DFT results

PBEsol run on α-cesium antimony chloride in P321, #150 finished: cell volume V (Z = 1) = 452.0 Å³
r2SCAN run on Na3Ba2Si2 in C2/m, #12 finished: unit cell volume = 514.5 Å³, number of atoms in the cell = 14, volume per atom = 36.75 Å³